DFT results

Within PET-OMat-S (machine-learned potential), Ti$_{2}$V$_{4}$Co$_{5}$Ir (Imm2) is found to have a volume of the conventional unit cell of 309.6 Å³ and a number of atoms in the cell of 24.

Sr$_{2}$FeTaO$_{6}$ (Fm$\bar{3}$m) was studied in PET-OMat-S (machine-learned potential) (remark: not the ground state), where its cell volume V equals 500.5 Å³ and its number of formula units Z equals 4.

Within DFT-PBEsol, Lu2O2Te (P-3m1) is found to have a cell volume (Z = 1) of 87.06 Å³.

Within DFT (r2SCAN), IrRh$_{2}$Ni$_{5}$ (I4/mmm) is found to have a unit cell volume of 193.5 Å³ and a number of formula units Z of 2.

BaPbTe2 (R-3m) was studied in DFT (r2SCAN), where its cell volume (hexagonal axes) equals 473.1 Å³ and its number of atoms in the cell equals 12.

Within DFT-PBE, ordered Sn$_{0.2}$Ge$_{0.8}$Te (Cm) is found to have a unit cell volume (20 atoms) of 596.3 Å³.

yttrium scandate (I4/mcm) was studied in MACE-MPA-0 (machine-learned potential), where its unit cell volume (20 atoms) equals 253.4 Å³.

Ag$_{11}$CuSn$_{4}$ (Amm2) was studied in DFT-PBEsol, where its unit-cell volume equals 577.5 Å³, its number of atoms in the cell equals 32 and its volume per atom equals 18.05 Å³.

Sr$_{2}$BiSbO$_{6}$ (R$\bar{3}$) was studied in DFT (r2SCAN), where its unit cell volume (hexagonal axes) equals 444.0 Å³ and its number of formula units Z equals 3.

Within DFT-PBE, C15 Laves phase BaPd2 (Fd-3m) is found to have a unit cell volume (24 atoms) of 529.2 Å³ and a volume per atom of 22.05 Å³.

Within DFT-PBE, vysotskite (palladium sulfide) (P4$_{2}$/m) is found to have a cell volume of 282.7 Å³ and a number of atoms in the cell of 16.

ordered In$_{2}$BiSe$_{0.75}$S$_{0.25}$ (C222) was studied in DFT-PBEsol, where its cell volume equals 859.8 Å³ and its number of atoms in the cell equals 32.